r2SCAN predicts that Ti2W2CoAl7 (Imm2) has a cell volume (Z = 2) of 352.8 Å³.
r2SCAN gives CaFeIn₃O₄ (calcium iron indium oxide) (R3̄m, #166) a volume of the unit cell (hexagonal axes, Z = 6) of 934.7 Å³.
PBE gives Rb₂Pd₃Te₄ (rubidium palladium telluride) (Fddd, #70) a unit-cell volume of 2394 Å³, a number of formula units Z of 8 and a volume per atom of 33.25 Å³.
r2SCAN gives Sc3HfAl8 (P3m1) a unit cell volume of 212.5 Å³ and a number of atoms in the cell of 12.